Computed values

According to r²SCAN, NaLiBa2F6 [#148] has a unit cell volume (hexagonal axes) of 415.5 Å³ and a number of formula units Z of 3.
At the revTPSS level, RbAlAsH [#186] shows a unit cell volume (Z = 2) of 186.8 Å³.
At the HSE06 level, MgCdTe2 [R3m] shows a unit cell volume (hexagonal axes) of 413.9 Å³ and a number of atoms in the cell of 12.
According to MACE-MPA-0 (machine-learned potential), BaVNiP2 [#119] has a unit cell volume (Z = 2) of 196.3 Å³.
According to r²SCAN, Ni3Sb [#139] has a unit cell volume of 201.4 Å³ and a number of atoms in the cell of 16.
According to PBEsol, ScCu2InO4 [#164] has a unit cell volume (8 atoms) of 104.2 Å³ and a volume per atom of 13.02 Å³.
At the r²SCAN level, FeCoGa2 [#123] shows a unit cell volume of 48.88 Å³ and a number of formula units Z of 1.
At the PBE+D3(BJ) level, ReSSe [#164] shows a unit cell volume of 107.0 Å³, a number of atoms in the cell of 6 and a volume per atom of 17.83 Å³.
According to r²SCAN, ThOTe [#129] has a unit cell volume of 146.4 Å³ and a number of formula units Z of 2.
At the PBEsol+D3 level, GaAsO4 [#141] shows a unit cell volume of 254.4 Å³, a number of formula units Z of 4 and a volume per atom of 10.60 Å³.
According to r²SCAN, SrCuSb2O5 [#162] has a unit cell volume (Z = 6) of 863.5 Å³ and a volume per atom of 15.99 Å³.
At the MACE-MPA-0 (machine-learned potential) level, spinel TiS2 shows a unit cell volume of 963.5 Å³ and a number of atoms in the cell of 48.